Simulation summary

| compound | space group | method | remark | hull distance [meV atom⁻¹] | mass per unit volume [g cm⁻³] | formation enthalpy with spin-orbit coupling [eV/atom] |
|---|---|---|---|---|---|---|
| W₄TbNa₅O₁₆ | I4₁/a, no. 88 | DFT (r2SCAN) | 4f levels left out | 0.0 | 5.69 | -2.515 |